Calculated properties

Y6Co4NiPd (I4/mmm) / HISS / volume of the conventional unit cell 503.8 Å³ / number of atoms in the cell 24
HgSnS (P3m1) / rev-vdW-DF2 / unit cell volume (Z = 1) 84.27 Å³
Sr$_{2}$ZrTiO$_{6}$ (I4/m) / MACE-MPA-0 (machine-learned potential) / cell volume V 266.3 Å³ / number of formula units Z 2 / volume per atom 13.32 Å³
SnAsBr (P3m1) / optB88-vdW / volume of the unit cell 86.87 Å³ / number of atoms in the cell 3
Al$_{2}$VO$_{5}$ (Cmcm) / GGA-PBEsol / unit cell volume (Z = 4) 318.8 Å³ / volume per atom 9.963 Å³
GaICl$_{4}$ (C2/c) / r2SCAN+D4 / conventional cell volume 775.2 Å³ / number of atoms in the cell 24
β-plumbic oxide (P4$_{2}$/mnm) / GGA-PBEsol / unit cell volume 85.35 Å³ / number of atoms in the cell 6
Mo₂SSeTe₂ (P3m1) / PBE+D3(BJ) / volume of the conventional unit cell 125.8 Å³ / number of formula units Z 1
Cu$_{3}$AuF$_{8}$ (C2/m) / HSE06+D3(BJ) (remark: not the ground state) / conventional cell volume 305.9 Å³ / number of atoms in the cell 24
RbAg$_{3}$Te$_{2}$ (P$\bar{3}$m1) / DFT-LDA / unit-cell volume (6 atoms) 192.9 Å³ / volume per atom 32.15 Å³
Zn$_{4}$Cu$_{3}$Ag (R$\bar{3}$m) / GGA-PBEsol / cell volume V (hexagonal axes) 315.2 Å³ / number of atoms in the cell 24
In4GaN5 (R3m) / TM / unit cell volume (hexagonal axes) 444.4 Å³ / number of formula units Z 3 / volume per atom 14.81 Å³